Calculated properties

With r2SCAN, we obtain for Ga3Zn4Ag in C2/m a real dielectric function ε_1(633 nm) of -31 and an optical dielectric constant (imaginary part, 633 nm) of 27.
With r2SCAN, we obtain for BaCa2Zn2Sn2 in R-3m a real dielectric function ε_1(633 nm) of 14 and an optical dielectric constant (imaginary part, 633 nm) of 25.
Calculations on ZrTl in P4/mmm with r2SCAN yield a real dielectric function ε_1(633 nm) of 5.6 and an optical dielectric constant (imaginary part, 633 nm) of 19.
With r2SCAN, we obtain for C15 Ni2Ca in Fd-3m a real dielectric function ε_1(633 nm) of -7.1 and an optical dielectric constant (imaginary part, 633 nm) of 17.
Calculations on Ga4PtIr3Ca2 in P-4m2 with r2SCAN yield a real dielectric function ε_1(633 nm) of -4.7 and an optical dielectric constant (imaginary part, 633 nm) of 22.
With r2SCAN, we obtain for GaNbTa2 in P4/mmm a real dielectric function ε_1(633 nm) of 4.0 and an optical dielectric constant (imaginary part, 633 nm) of 26.
Calculations on Nb2GaTe4 in C2/m with r2SCAN+rVV10 yield a real dielectric function ε_1(633 nm) of 13 and an optical dielectric constant (imaginary part, 633 nm) of 9.6.
With r2SCAN, we obtain for GaAu5 in P21/m a real dielectric function ε_1(633 nm) of -17 and an optical dielectric constant (imaginary part, 633 nm) of 12.